Computed values

| Crystal | Symmetry | Method | Result |
|---|---|---|---|
| KGaSiSeS3 | P1 | HSEsol | cell volume (7 atoms) 185.1 Å³ |
| CdI2 | R-3m | PBE+D3 | cell volume V (hexagonal axes, 9 atoms) 327.3 Å³; volume per atom 36.36 Å³ |
| W4C3 | R-3m | MACE-MPA-0 (machine-learned potential) | unit-cell volume (hexagonal axes, Z = 3) 234.3 Å³ |
| HgCd3Se2S2 | Amm2 | PET-OMat-S (machine-learned potential) | volume of the conventional unit cell 451.1 Å³; number of formula units Z 2 |
| GaNa2H5 | P4/mmm | r2SCAN | unit-cell volume (8 atoms) 96.90 Å³ |
| Zr3AlN | Cmcm | LAK | unit-cell volume (20 atoms) 360.1 Å³ |
| Ga3Tl3Se4Te2 | Cm | r2SCAN+D3(BJ) | volume of the conventional unit cell (24 atoms) 714.3 Å³ |
| InCl | Cmcm | r2SCAN | unit cell volume (8 atoms) 235.4 Å³ |
| In2Cu2Ni2TiHf | I-4 | MACE-MPA-0 (machine-learned potential) | unit cell volume 515.3 Å³; number of formula units Z 4 |
| AlCsP2SeS6 | C2 | r2SCAN+rVV10 | conventional cell volume (22 atoms) 566.1 Å³ |
| Co3Ir | Pm-3m | r2SCAN+rVV10 | conventional cell volume (Z = 1) 47.84 Å³ |
| MgMnS2 | Pnnm | r2SCAN | unit cell volume (Z = 2) 140.2 Å³ |
| Fe2CO | R-3m | LDA | unit-cell volume (hexagonal axes, 12 atoms) 98.60 Å³; volume per atom 8.217 Å³ |
| Sn2ZrBa3O9 | P-3m1 | PET-MAD-S 1.6 (machine-learned potential) | unit-cell volume (Z = 1) 215.3 Å³; volume per atom 14.36 Å³ |
| InPtLi2 | F-43m | PBEsol | unit cell volume 248.8 Å³; number of formula units Z 4 |
| ZnY2Si | C2/m | r2SCAN | unit cell volume (8 atoms) 175.1 Å³ |